Simulation summary

compound & space group & theory & remark & M_tot [μB per formula unit] \\
\hline
BiGdS3 & Cm & HSE06 hybrid DFT & another spin order may be lower & 7.0 \\
VMoS2Se2 & P-6m2 & PBE+D3(BJ) & - & 0.69 \\
Sr5Tl3 & I4/mcm & r2SCAN meta-GGA & - & 0.00 \\
GaCe & Cmcm & GGA-PBEsol & - & 0.91 \\
VTiO4 & P21/c & GGA-PBEsol & other calculations of this phase find no net moment & 1.00 \\
GaMnFe2 & P4/mmm & r2SCAN meta-GGA & - & 8.15 \\
Cd2Sm & P6/mmm & r2SCAN meta-GGA & 4f moments left out & 0.00 \\
B2 FeCo & Pm-3m & GGA-PBE & - & 4.55 \\